| Formula | Space group | System | Method | Remark | Result |
|---|---|---|---|---|---|
| Al3PtTa2 | P63/mmc | - | PBEsol | without LO-TO splitting | highest zone-center phonon frequency 543 cm-1 |
| Mn2VSi | P4/mmm | (001)-plane biaxial strain: +3% | vdW-DF2 | - | density of states within about 0.2 eV of the Fermi level 0.746 states/eV per atom; mean Fermi velocity 2.266 10⁵ m/s; spin polarisation near the Fermi level -74.43 %; largest spin moment on one atom 0.642 μB; magnetocrystalline anisotropy (positive for an easy axis) -0.022 meV/atom; magnetocrystalline anisotropy per volume (positive for an easy axis) -0.279 MJ/m³ |